Computed values

- NaNd3MnTi3O12 (space group P1): HSE06 hybrid DFT volume of the conventional unit cell 238.0 Å³, number of atoms in the cell 20